With r2SCAN+U, we obtain for CrV2O6 [P-1, #2] a chromium 3d occupation number per atom of 4.0, an occupied Cr 3d band centre relative to the VBM of -3.06 eV, a vanadium 3d occupation number per atom of 2.9, an occupied V 3d band centre relative to the VBM of -4.51 eV, an oxygen 2p occupation number per atom of 4.8 and an occupied O 2p band centre relative to the VBM of -4.14 eV.